Computed values

compound, symmetry, case, theory, remark, result
alumotantite (AlTaO4), -, "interstitial H, at the allowed chemical potentials that minimize its formation energy", r²SCAN with HSE06 band edges, further charges may be stable, formation energy for EF in the middle of the band gap 0.06 eV
Cs3NaPu2Cl9 (cesium sodium plutonium chloride), P-3m1, -, r²SCAN+rVV10, -, shortest Na–Cl bond length 2.69 Å; shortest Pu–Cl bond length 2.71 Å; shortest Cs–Cl bond length 3.80 Å
intermetallic Nb8Tc, I4/mmm, -, isotropic Eliashberg theory in r²SCAN, -, "isotropic Eliashberg Tc (r2SCAN, SOC-corrected where applicable) 12.2 K"
F-43m Li2AgSb(110) on Pnma LaGaO3(100), -, -, r²SCAN+rVV10, -, separation work 1.16 J/m²; minimum interfacial distance 1.81 Å; interfacial dipole -0.223 eV
intermetallic NiAl8, I4/mmm, -, r2SCAN meta-GGA, -, electronic DOS at the Fermi energy 0.41 per eV per atom
Mg2Hg2ZnS5 (magnesium mercury zinc sulfide), R3m, -, PET-OMat-S (machine-learned potential), -, elastic stiffness constant C44 17.45 GPa; Poisson's ratio from the Hill-averaged bulk and shear moduli 0.340; vL (polycrystal) 4.144 km/s; polycrystalline shear wave velocity 2.040 km/s; Debye temperature from elastic constants 236.3 K
BaCa2Te3 (barium calcium telluride), P-3m1, hole carriers, r²SCAN with spin–orbit coupling, -, maximum power factor divided by relaxation time at room temperature 4.9 ×10¹⁰ W/(m K² s); maximum power factor divided by relaxation time at 600 K 13 ×10¹⁰ W/(m K² s); maximum power factor divided by relaxation time at 900 K 20 ×10¹⁰ W/(m K² s)
AgVICl6, P1, -, HSE06 hybrid DFT, -, calculated VBM–CBM gap 1.86 eV
SrAl2Sb2O7, R32, -, r2SCAN meta-GGA, -, n (E ⊥ c) 1.861; refractive index for light polarized along the c axis 1.727
Ca(100) on a CuPN2(101) substrate, -, -, r²SCAN+rVV10, -, minimum interfacial distance 2.24 Å; interfacial dipole -1.85 eV
intermetallic Co2Ir3Al5, C2/m, -, MACE-MPA-0 (machine-learned potential), -, bulk modulus B0 223 GPa
ordered CdSe0.5Te0.5, P3m1, "Mg at the Cd position (next to 1 Se and 3 Te), 1 in every 16 substituted", HSE06 hybrid DFT, doubtful: it includes the strain energy of another functional's geometry, substitution energy E_sub -1.03 eV
intermetallic Pd2In3, P-3m1, -, r2SCAN meta-GGA, -, bulk modulus B0 106 GPa
Sr2AgAs (strontium silver arsenide), Fm-3m, -, r²SCAN+rVV10, -, bulk modulus B0 43 GPa
NaPrRuH6 (sodium praseodymium ruthenium hydride), P4/nmm, -, PBEsol+DMFT, -, largest persistent d-electron local moment in the paramagnet 0.042 μB; largest instantaneous d-electron local moment 1.303 μB
La5Cu4P4O4Cl2, I4/mmm, -, r2SCAN meta-GGA, -, electronic DOS at the Fermi energy 0.22 per eV per atom
"Fm-3m LiH(100) on Fd-3m Ge(100), fit 2", -, -, r²SCAN+rVV10, -, separation work 0.498 J/m²; minimum interfacial distance 1.60 Å; interfacial dipole -1.03 eV
NiMnTeS, R3m, at 300 kelvin, r²SCAN+rVV10, -, median vg of heat-carrying phonons along the κ_max direction 1.6 km/s; median lifetime of heat-carrying phonons along the direction of highest thermal conductivity 15 ps
VOCl, Pmmn, -, r²SCAN+U+rVV10, in its own antiferromagnetic order, net spin moment 0.00 μB per atom
MnNiSe2O8, P-3m1, -, MS2, not the ground state, net spin moment 0.58 μB per atom
LiCaGe (lithium calcium germanide), Pnma, -, r2SCAN meta-GGA, -, Ge 4s electron count per atom (filled states) 1.7; occupied Ge 4s band centre relative to EF -7.57 eV; Ge 4p electron count per atom (filled states) 4.0; occupied Ge 4p band centre relative to EF -1.14 eV
intermetallic Y2IrSn6, Cmmm, -, r2SCAN meta-GGA, -, Re(ε) at 633 nm 0.50; ε″(633 nm) 18
Cu2CoBr4 (copper cobalt bromide), I-42m, -, r²SCAN+U+rVV10, -, energy above the convex hull 34 meV per atom; density 4.92 g cm⁻³
orthorhombic LaInO3, Pnma, "Ge at the In position, 1 in every 8 substituted", r²SCAN+rVV10, -, calculated largest Eg near the Fermi energy 3.249 eV; calculated electronic gap between occupied and empty levels 0.000 eV
Ca2WMoO6, C2/m, -, r²SCAN+U, -, net spin moment 0.20 μB per atom
K2Ti3Sb2Te2, P-3m1, -, r²SCAN+rVV10, -, formation energy per atom -0.69 eV per atom
Mn2NiSi, F-43m, -, r2SCAN meta-GGA, -, volume-normalized absorption cross section of a small nanosphere in water (400–700 nm) 12 μm²/μm³; volume-normalized absorption cross section of a small nanosphere in water (700–1350 nm) 6.4 μm²/μm³
Zn2Ge2AsP3, C2, "Al at the Zn position, at the allowed chemical potentials that minimize its formation energy", r²SCAN with HSE06 band edges, -, defect formation energy at the valence band maximum (q = +1) -0.34 eV; defect formation energy at the valence band maximum (q = 0) 1.42 eV
spinel ZnCr2Se4, -, -, revPBE, -, mean atomic volume 21.8 Å^3/atom
intermetallic CaEu2Zn2Ga, I4mm, -, DFT (PBEsol), -, mean atomic volume 24.0 Å^3/atom
Ca2Pt2O7, Fd-3m, -, r2SCAN meta-GGA, -, net spin moment 0.18 μB per atom
Ba2BiGa11O20 (barium bismuth gallium oxide), Cm, (10-1) face, r2SCAN meta-GGA, -, specific surface energy 1.30 J/m²